Task: estimate the DFT (r2SCAN) result for the (1 3 1) monoclinic Y2ZrN3 surface (C2/m).
Answer: surface energy 1.28 J/m²

Q: What does DFT (r2SCAN) give for Ba6Mg23 (Fm-3m)?
A: The highest phonon frequency is 250 cm-1, the mean phonon frequency is 145 cm-1, the Debye temperature of the mean phonon frequency is 278 K, the widest phonon gap is 18 cm-1, the zero point energy is 27.0 meV/atom and the isochoric specific heat at 298 K is 0.500 J/(g K).

Q: What does DFT (r2SCAN) give for trigonal LiYZnAs2 (P3m1)?
A: The net magnetic moment is 0.00 μB per atom.

Task: estimate the r2SCAN+rVV10 result for C10H18N8NiO2 (P-1).
Answer: bulk modulus 15 GPa

Task: estimate the HISS result for rhombohedral ordered Hg0.75Zn0.25S0.25Te0.75 (R3m) ((11-20)-plane biaxial strain: +2.4%, cell clamped out of plane).
Answer: calculated band gap 0.66 eV

Q: What does r2SCAN+rVV10 give for orthorhombic Rb5Te2I2 (Cmce)?
A: The energy above hull is 31 meV/atom, the cohesive energy is 2.71 eV/atom, the density is 3.84 g/cm³ and the formation energy with spin-orbit coupling is -1.360 eV/atom.

Q: What does r2SCAN with spin–orbit coupling give for cubic GdRhTe (F-43m)?
A: The spin magnetisation is 1.16 T.

Q: What does r2SCAN with spin–orbit coupling give for electron carriers in monoclinic Sr2Bi2O2Te3 (C2/m) (remark: The undoped crystal's own electrons and holes change the coefficient by 10 μV/K or more up to 10¹⁸ per cm³ at 600 K and up to 10¹⁹ at 900 K, and the second set's often at heavier doping and lower temperature too. Those values, of which some even have their sign reversed, hang on the gap, and on giving electrons and holes the same relaxation time. r2SCAN usually makes a gap too narrow. HSE06 gives these bands a gap of 0.84 eV)?
A: The Seebeck coefficient at 900 K (doping 1e+18 per cm³) is 34 μV/K, the Seebeck coefficient at 900 K (doping 1e+19 per cm³) is -453 μV/K, the Seebeck coefficient at 900 K (doping 1e+20 per cm³) is -340 μV/K and the Seebeck coefficient at 900 K (doping 1e+21 per cm³) is -149 μV/K.

Task: estimate the DFT (PBEsol) result for orthorhombic Al2Ga4PAs5 (Pmm2).
Answer: mean electron effective mass 0.07 electron masses

Task: estimate the r2SCAN with spin–orbit coupling result for orthorhombic Ge2SiS6 (Ibam).
Answer: undoped Seebeck coefficient (a, 900 K) -537 μV/K and undoped Seebeck coefficient (c, 900 K) -443 μV/K

Task: estimate the MACE-MPA-0+D3(BJ) (machine-learned potential) result for MgCd2Zn3Se6 (Cm).
Answer: shear modulus (Hill average) 18.04 GPa, Young's modulus (Hill average) 48.65 GPa, Poisson's ratio (Hill average) 0.348, longitudinal speed of sound in a polycrystal 3.922 km/s, transverse speed of sound in a polycrystal 1.893 km/s and elastic Debye temperature 215.9 K

Q: What does DFT (r2SCAN) give for tetragonal TiNi4P2 (P4_2/mnm)?
A: The states at the Fermi level per eV per atom of its element (Ti 3d) is 1.53, the states at the Fermi level per eV per atom of its element (Ni 3d) is 0.70 and the states at the Fermi level per eV per atom of its element (P 3p) is 0.24.

Q: What does DFT (r2SCAN) give for tetragonal LaAu2Ge2 (P4/nmm)?
A: The shear modulus is 29.8 GPa, the Young's modulus is 81.6 GPa, the Poisson ratio is 0.37, the density is 10.7 g/cm³ and the hydrostatic bulk modulus is 102 GPa.

Task: estimate the DFT (r2SCAN) result for Li3Ru2O6 (C2/m).
Answer: net magnetic moment 0.00 μB per atom

Task: estimate the DFT (r2SCAN) result for monoclinic Ba3AuSn3 (C2/m).
Answer: volume 36.2 Å³ per atom

Q: What does HSEsol give for KMgSb (P4/nmm)?
A: The calculated band gap is 1.88 eV.

Q: What does r2SCAN+U give for tetragonal BiMnRuO6 (P4_2nm)?
A: The density is 7.15 g/cm³.

Q: What does r2SCAN+rVV10 give for orthorhombic Ba2ZnS3 (Pnma)?
A: The elastic constant (C11) is 70.8 GPa, the elastic constant (C12) is 36.2 GPa, the elastic constant (C13) is 32.2 GPa, the elastic constant (C22) is 87.0 GPa, the elastic constant (C23) is 26.9 GPa and the elastic constant (C33) is 89.9 GPa.

Task: estimate the DFT (r2SCAN) result for tetragonal Pr2NiGa12 (P4/nbm).
Answer: volume 18.6 Å³ per atom

Q: What does r2SCAN shifted to the HSE06 gap give for rhombohedral Li2AgBiF6 (R3)?
A: The refractive index at long wavelengths is 1.68, the electronic permittivity is 2.82, the refractive index at 589 nm is 1.70, the birefringence at long wavelengths is 0.019, the birefringence at 589 nm is 0.021 and the Abbe number is 47.

Task: estimate the DFT (r2SCAN) result for hexagonal LaMg3Zn3 (P6_3/m).
Answer: shear modulus 8.5 GPa, Young's modulus 23.9 GPa, Poisson ratio 0.41, density 4.49 g/cm³, hydrostatic bulk modulus 42.8 GPa and universal anisotropy index 13

Q: What does r2SCAN+rVV10 give for orthorhombic SrIn2Bi2 (Cmcm)?
A: The electrons per atom (filled shells, In 5s) is 1.3, the band centre from the Fermi level (filled shells, In 5s) is -4.54 eV, the electrons per atom (filled shells, In 5p) is 1.7, the electrons per atom (filled shells, Bi 6s) is 1.8, the band centre from the Fermi level (filled shells, Bi 6s) is -10.65 eV and the electrons per atom (filled shells, Bi 6p) is 3.7.

In experiments on CsI (Pm-3m), the Debye temperature is 115 K (from elastic constants).
Q: What does HSE06+D3 give for CsCl-type cesium iodide?
A: The Debye temperature is 129 K.

Task: estimate the r2SCAN with independent particles and HSE06's gap, where absorption reaches 1 per μm result for tetragonal Cu2GaBS4 (I-4) (gap: HSE06, wavelength: 589, thickness: 500).
Answer: photon energy at which absorption reaches 1 per μm 3.20 eV